Calculations on La2Ni3ZnSb4 (lanthanum nickel zinc antimonide) [P-4m2, No. 115] (+0.5% uniaxial strain along [110]) with PBEsol+DMFT yield a Sommerfeld parameter γ of 10.01 mJ/(mol K²).

Calculations on CuBaSeO6 [P312, No. 149] (on the lattice of BaCuTeO6) with PBEsol+DMFT yield a Sommerfeld parameter γ of 10.188 mJ/(mol K²).